Simulation summary

crystal & space group & theory & remark & result \\
\hline
Fe$_{15}$O$_{16}$ & #1 & r2SCAN+U & - & C$_{45}$ 3.7 GPa; C$_{46}$ 4.8 GPa; C$_{56}$ 6.3 GPa \\
K2SrVB5O12 & P21 & r2SCAN meta-GGA & - & C$_{11}$ 126 GPa; C$_{12}$ 25.6 GPa; C$_{13}$ 39.7 GPa; C$_{22}$ 56.4 GPa; C$_{23}$ 35.2 GPa; C$_{33}$ 110 GPa \\
melanothallite (Cu$_{2}$OCl$_{2}$) & - & r2SCAN meta-GGA & - & C$_{44}$ 10.3 GPa; C$_{55}$ 8.7 GPa; C$_{66}$ 46.2 GPa \\
Sc$_{7}$SiS$_{5}$ & #63 & r2SCAN meta-GGA & - & C$_{44}$ 48.2 GPa; C$_{55}$ 56.4 GPa; C$_{66}$ 84.7 GPa \\
AgC12N2H8Cl & C2 & r2SCAN+rVV10 & - & C$_{44}$ 4.9 GPa; C$_{55}$ 7.1 GPa; C$_{66}$ 7.0 GPa; C$_{15}$ -9.0 GPa; C$_{25}$ -2.9 GPa; C$_{35}$ -0.9 GPa \\
TaMn$_{2}$Fe$_{5}$ & #139 & r2SCAN meta-GGA & elastically unstable & C$_{11}$ 153 GPa; C$_{12}$ 227 GPa; C$_{13}$ 74.9 GPa; C$_{33}$ 267 GPa; C$_{44}$ 72.3 GPa; C$_{66}$ 163 GPa \\
Na$_{6}$Hf$_{2}$O$_{7}$ & #2 & r2SCAN meta-GGA & - & C$_{11}$ 184 GPa; C$_{12}$ 52.9 GPa; C$_{13}$ 34.4 GPa; C$_{22}$ 193 GPa; C$_{23}$ 37.0 GPa; C$_{33}$ 153 GPa \\
SrNiPdO4 & Imma & r2SCAN+U & elastically unstable & C$_{44}$ 43.4 GPa; C$_{55}$ 40.5 GPa; C$_{66}$ -9.7 GPa \\
MnFe$_{5}$(PO$_{4}$)$_{6}$ & #1 & r2SCAN+U & - & C$_{11}$ 214 GPa; C$_{12}$ 123 GPa; C$_{13}$ 114 GPa; C$_{22}$ 223 GPa; C$_{23}$ 117 GPa; C$_{33}$ 233 GPa \\
BaSrIn$_{6}$ & #187 & r2SCAN meta-GGA & - & C$_{11}$ 32.5 GPa; C$_{12}$ 28.0 GPa; C$_{13}$ 26.7 GPa; C$_{33}$ 60.8 GPa; C$_{44}$ 15.2 GPa \\
LaSeS & #139 & r2SCAN meta-GGA & - & C$_{11}$ 136 GPa; C$_{12}$ 52.7 GPa; C$_{13}$ 43.6 GPa; C$_{33}$ 146 GPa; C$_{44}$ 38.2 GPa; C$_{66}$ 27.1 GPa \\
orthorhombic perovskite SrUO$_{3}$ & - & r2SCAN+U & - & C$_{44}$ 33.3 GPa; C$_{55}$ 52.9 GPa; C$_{66}$ 51.6 GPa \\